Sc2Zr2N3 in C2/m by DFT-r2SCAN → energy above hull 77 meV/atom, cohesive energy 6.60 eV/atom, states at Fermi level 0.33 per eV per atom, unenhanced Sommerfeld coefficient 5.46 mJ/(mol K²), density 5.51 g/cm³
LaMgPtAu in R3m, #160 by DFT-r2SCAN → energy above hull 15 meV/atom, cohesive energy 4.62 eV/atom, states at Fermi level 0.42 per eV per atom, unenhanced Sommerfeld coefficient 3.96 mJ/(mol K²), density 10.28 g/cm³, formation energy with spin-orbit coupling -0.924 eV/atom
Y₅Zn₂Sb in I4/mcm, #140 by DFT-r2SCAN → energy above hull 0.0 meV/atom, cohesive energy 3.84 eV/atom, states at Fermi level 0.62 per eV per atom, unenhanced Sommerfeld coefficient 11.76 mJ/(mol K²), density 5.52 g/cm³, formation energy with spin-orbit coupling -0.576 eV/atom
La₃HfAs₄ in Cmmm, #65 by r2SCAN+rVV10 → energy above hull 55 meV/atom, cohesive energy 5.57 eV/atom, states at Fermi level 0.25 per eV per atom, unenhanced Sommerfeld coefficient 4.80 mJ/(mol K²), density 7.04 g/cm³, formation energy with spin-orbit coupling -1.615 eV/atom
RhIrPt in P4/nmm, #129 by DFT-r2SCAN → energy above hull 3 meV/atom, cohesive energy 6.11 eV/atom, states at Fermi level 1.22 per eV per atom, unenhanced Sommerfeld coefficient 8.61 mJ/(mol K²), density 18.85 g/cm³, formation energy with spin-orbit coupling -0.037 eV/atom
Sc₃Cu₂Zn in P-3m1, #164 by DFT-r2SCAN → energy above hull 7 meV/atom, cohesive energy 3.87 eV/atom, states at Fermi level 0.63 per eV per atom, unenhanced Sommerfeld coefficient 8.88 mJ/(mol K²), density 5.19 g/cm³
Sr₃Sn₅S₁₂ in Ia-3d, #230 by r2SCAN+rVV10 → energy above hull 60 meV/atom, cohesive energy 4.08 eV/atom, states at Fermi level 0.19 per eV per atom, unenhanced Sommerfeld coefficient 9.2 mJ/(mol K²), density 3.99 g/cm³, formation energy with spin-orbit coupling -1.071 eV/atom
LaNi₃Al₉ in R32, #155 by DFT-r2SCAN → energy above hull 14 meV/atom, cohesive energy 4.38 eV/atom, states at Fermi level 0.21 per eV per atom, unenhanced Sommerfeld coefficient 6.4 mJ/(mol K²), density 4.32 g/cm³
CoIr₂Al₃ in P4/mmm, #123 by DFT-r2SCAN → energy above hull 8 meV/atom, cohesive energy 5.84 eV/atom, states at Fermi level 0.16 per eV per atom, unenhanced Sommerfeld coefficient 2.28 mJ/(mol K²), density 11.36 g/cm³, formation energy with spin-orbit coupling -0.867 eV/atom
Pt₂Zn₃ in C2/m, #12 by DFT-r2SCAN → energy above hull 62 meV/atom, cohesive energy 3.66 eV/atom, states at Fermi level 0.31 per eV per atom, unenhanced Sommerfeld coefficient 3.60 mJ/(mol K²), density 13.63 g/cm³, formation energy with spin-orbit coupling -0.474 eV/atom
La2Sn in I4/mmm by DFT-r2SCAN → energy above hull 47 meV/atom, cohesive energy 4.40 eV/atom, states at Fermi level 0.45 per eV per atom, unenhanced Sommerfeld coefficient 3.21 mJ/(mol K²), density 6.86 g/cm³, formation energy with spin-orbit coupling -0.693 eV/atom
Tl₂AuSnI₆ in R3, #146 by r2SCAN+rVV10 → energy above hull 82 meV/atom, cohesive energy 2.49 eV/atom, states at Fermi level 0.14 per eV per atom, unenhanced Sommerfeld coefficient 3.2 mJ/(mol K²), density 6.32 g/cm³, formation energy with spin-orbit coupling -0.368 eV/atom